La4Zn3Sb8 (I-42m) by r2SCAN+rVV10 => unscreened plasma energy of free electrons 4.24 eV, least unscreened plasma energy over polarisations 1.46 eV, lowest plasmon 14.11 eV, sunlight absorbed by an opaque piece 51 %, daylight through a 10 nm film 26 %, width of hyperbolic range 0.42 eV
Li2CuSbS4 (I-42m) by r²SCAN => electron mass (in the ab plane) 0.44 m_e, electron mass (along c) 0.76 m_e
Cd2Ge2AsP3 (C2), electrons by HSE06 + SOC => highest power factor over relaxation time (with a coefficient of at least 100 microvolt per K, 300 K) 1.2 ×10¹⁰ W/(m K² s)
MgIn2GeN4 (I-42m) by PET-MAD-S 1.6+D3(BJ) (machine-learned potential) => elastic constant C44 112.2 GPa, Poisson's ratio (Hill average) 0.290, longitudinal speed of sound in a polycrystal 6.448 km/s, transverse speed of sound in a polycrystal 3.505 km/s, elastic Debye temperature 488.8 K
InGa2As3 (C2), (100) surface, 12.3 Å film by HSE => calculated smallest direct gap 1.436 eV
zincblende SiC, H_i–P_Si complex by HSE => metastable transition level above valence band (+2/+1) 1.84 eV, metastable transition level below conduction band (+2/+1) 0.38 eV, metastable transition level above valence band (+1/0) 0.86 eV, metastable transition level below conduction band (+1/0) 1.37 eV
WMoTe2Se2 (P-6m2) by r2SCAN+rVV10 shifted to the HSE06 gap => refractive index at long wavelengths 3.81, electronic permittivity 14.5, refractive index at 589 nm 4.49, birefringence at long wavelengths 0.778, birefringence at 589 nm 1.016, onset of direct absorption at 1 per μm 1.47 eV
TaB2(10-12) (P6/mmm) contact on Cu2MgSiSe4(010) (Pmn21) by r2SCAN+rVV10 with HSE06 band edges (remark: this method failed a lab check: a barrier's change between two metals on one substrate) => electron barrier 0.99 eV, hole barrier 1.13 eV
α-NiS by r²SCAN => bulk modulus 113 GPa [measured: bulk modulus 156 GPa (NiAs type, diamond-anvil powder XRD)]
CaPt4Ga2 (P42/mnm), (201) surface by GGA-PBEsol => surface energy 1.52 J/m²
CoF2 (P42/mnm), calculated at 600 K by r2SCAN+U => frequency below which heat is carried in 100 nm grains (50%) 103 cm-1, frequency below which heat is carried in 100 nm grains (90%) 246 cm-1
CaLaCo4Ge4 (P4/mmm) by HSE => calculated band gap 0.00 eV
BiGaO3 (Pcca), (010) surface by r²SCAN => surface energy 0.59 J/m²
amorphous silicon lanthanum oxynitride (La/(Si+La) = 0.06, N/(N+O) = 0.35) by r2SCAN+rVV10 (remark: a learned potential made the glass) => density 2.80 g/cm³
Ag3CdIn (0 1 0) (P21/m) by r²SCAN => adsorption energy of OH by r2SCAN 0.07 eV
ordered InP0.75As0.25 (11-20) (R3m), 10.5 Å thick film by HSE12 => surface ionization energy 5.64 eV
Cu3Al (R-3m) by r²SCAN => electrons per atom (filled shells, Cu 3d) 9.8, band centre from the Fermi level (filled shells, Cu 3d) -3.33 eV, electrons per atom (filled shells, Al 3p) 2.8, band centre from the Fermi level (filled shells, Al 3p) -4.26 eV
Ca3PI3 (3 1 0) (I4132), terminated by half a layer of Ca2P2I2 over Ca by r2SCAN+rVV10 => filled surface states above valence top 0.70 eV, tensile surface stress averaged over directions 0.2 N/m
MnRh2O4 (Fd-3m) by r2SCAN+U and HSE06 => highest polar longitudinal frequency 635 cm-1
La5NSe4 (I4/mmm) by r2SCAN+rVV10 => colour CIELAB (L*) 42, colour CIELAB (a*) 19, colour CIELAB (b*) -6, colour CIELAB (C*) 19
Ti3GeO8 (C222) by r²SCAN => nearest neighbours (Ge–O) 1.89 Å, nearest neighbours (Ti–O) 1.92 Å
Se4O9 (R-3) by optB88-vdW => volume 12.7 Å³ per atom
GaN, Ca_Ga–Al_Ga complex by r²SCAN => binding energy (positive if they attract) (Al_Ga(0) + Ca_Ga(0) → Al_Ga–Ca_Ga(0)) 0.04 eV, binding energy (positive if they attract) (Al_Ga(0) + Ca_Ga(-1) → Al_Ga–Ca_Ga(-1)) 0.05 eV
MgPd6Ag5 (0 1 0) (Cmmm), 6.0 Å thick film by GGA-PBEsol => surface energy 1.47 J/m²
Ba4RhSbO8 (Cmmm), 121Sb Mössbauer resonance by r²SCAN => isomer shift against InSb (Sb) 8.14 mm/s, quadrupole coupling (Sb) 4.69 mm/s, field gradient Vzz (Sb) -10.7 ×10²¹ V/m², field gradient's asymmetry (Sb) 0.02
Pb7Sn8MoTe16 (Fmm2) by r2SCAN+rVV10 => largest atomic moment 2.85 μB, magnetisation 0.04 T, size of the spin polarisation at Fermi level 84 %, lead of parallel spins over the best other order 5 meV per magnetic atom
Ni5SbAs (P4/mmm) by r²SCAN => elastic constant (C11) 253 GPa, elastic constant (C12) 126 GPa, elastic constant (C13) 156 GPa, elastic constant (C33) 229 GPa, elastic constant (C44) 70.2 GPa
LiBr(100) (Fm-3m)/Sc2S3(001) (Fddd) junction, lattice match 2 by r2SCAN+rVV10 => work of separation 0.427 J/m², shortest distance across 2.50 Å, interface dipole -0.0442 eV
GaY2Ag (Fm-3m) by GGA-PBEsol => energy of formation -0.50 eV per atom
La4O (Pm-3m) by BEEF-vdW => Poisson's ratio (Hill average) 0.274, longitudinal speed of sound in a polycrystal 3.464 km/s, transverse speed of sound in a polycrystal 1.933 km/s, elastic Debye temperature 209.1 K
Ba3Au4Sn4 (Immm) by r²SCAN => states at Fermi level with spin-orbit coupling 0.58 per eV per atom
Hf4AuZnC2 (P-6m2) by PET-OMAD-S (machine-learned potential) => shear modulus (Hill average) 65.83 GPa, Young's modulus (Hill average) 170.5 GPa, elastic constant C11 246.9 GPa, elastic constant C12 94.59 GPa, elastic constant C13 87.93 GPa, elastic constant C33 217.2 GPa